compound & space group & system & functional & result \\
\hline
tetragonal AsSe3Y4 & I4/mmm, No. 139 & lanthanum at the yttrium position (La_Y) (next to 2 As and 4 Se), sublattice concentration 1/16 & DFT (PBEsol) & electronic density of states near the Fermi level (within about 0.4 eV) 0.418 states/eV per atom \\
LaAl & Cmcm & Cd substituting for Al (4-fold site), 25% Cd & r²SCAN-L & electronic density of states near the Fermi level (within about 0.4 eV) 0.726 states/eV per atom \\
BaNb5O8 & P4/m & +1.5% biaxial strain in the (001) plane & DFT-LDA & electronic density of states near the Fermi level (within about 0.4 eV) 0.206 states/eV per atom \\
orthorhombic B4HfV & Pmmm, No. 47 & (1,1) superlattice & v2-sregTM & electronic density of states near the Fermi level (within about 0.4 eV) 0.392 states/eV per atom \\
TiPt3S6Te2 & P3m1 & - & r²SCAN+D3(BJ) & electronic density of states near the Fermi level (within about 0.4 eV) 0.631 states/eV per atom; spin polarization P close to the Fermi level 8.85 %; max. atomic spin moment m_s 0.223 μB \\
tetragonal Al3InSc6Zn2 & I4mm, No. 107 & - & DFT (PBEsol) & electronic density of states near the Fermi level (within about 0.4 eV) 0.606 states/eV per atom; Voigt–Reuss–Hill shear modulus 45.91 GPa; Young's modulus (Voigt–Reuss–Hill average) 116.0 GPa; max. Γ phonon freq. (computed cell) 321.3 cm-1; ΔE_mix vs. P4/mmm Sc3ZnAl2 and P4/mmm Sc3ZnIn2 7.225 meV atom⁻¹; isotropic Poisson ratio (VRH) 0.263 \\
triclinic Cu3MgZn9 & P-1, No. 2 & neutral zinc vacancy (V_Zn) (14-fold site), supercell of 26 atoms & N12 & electronic density of states near the Fermi level (within about 0.4 eV) 0.230 states/eV per atom \\